DFT results

According to r²SCAN+rVV10, SnNpCs2Te4 (P2/m, #10) has an electron effective mass along a direction 4° from [100] of 2.2 m_0, an effective electron mass in the b direction of 4.5 m_0 and an effective electron mass at 4° to the ab-plane normal of 23 m_0.
According to r2SCAN meta-GGA, Pt2RbO3 (R-3m, #166) has a m_e* (∥ ab) of 2.5 m_0 and an electron m* (∥ c) of 4.4 m_0.
At the r²SCAN+U level, MnZn2Rb3F9 (P-3m1, #164) shows a m_e* (∥ ab) of 0.47 m_0 and an electron m* (∥ c) of 0.49 m_0.
According to r²SCAN+rVV10, ZnCdCsCl5 (C2/c, #15) has an electron m* (∥ c) of 0.43 m_0, an effective electron mass in the b direction of 0.46 m_0 and an electron effective mass m* parallel to the reciprocal axis a* of 0.54 m_0.
According to r2SCAN meta-GGA, Hf2Pd2AlBi (I-42d) has a m_e* (∥ ab) of 0.42 m_0 and an electron m* (∥ c) of 1.2 m_0.
At the r²SCAN+rVV10 level, Cs2AsBr5 (I4mm, #107) shows a m_e* (∥ ab) of 0.72 m_0 and an electron m* (∥ c) of 1.1 m_0.
According to r2SCAN meta-GGA, lithium peroxide (P-62m, #189) has a m_e* (∥ ab) of 14 m_0 and an electron m* (∥ c) of 0.28 m_0.
At the r²SCAN+rVV10 level, ScY2Tl3Te6 (C2/m, #12) shows a m_e*[100] of 0.48 m_0, an effective electron mass in the b direction of 0.65 m_0 and an effective electron mass along c* of 12 m_0.
At the r²SCAN+U level, Ca2CoB2O6 (C2/m, #12) shows an effective electron mass at 10° to the a* axis of 19 m_0.
At the r²SCAN+rVV10 level, Sn4TeSe3 (Pm, #6) shows an electron effective mass along a direction 6° from [100] of 0.21 m_0, an effective electron mass in the b direction of 0.24 m_0 and an effective electron mass at 6° to the ab-plane normal of 0.39 m_0.
According to r2SCAN meta-GGA, aluminum monoxycarbide (I-42d, #122) has a m_e* (∥ ab) of 0.38 m_0 and an electron m* (∥ c) of 0.41 m_0.
According to r2SCAN meta-GGA, Mg2GeSe4 (Pnma, #62) has an electron m* (∥ c) of 0.40 m_0, an effective electron mass in the b direction of 0.48 m_0 and a m_e*[100] of 0.70 m_0.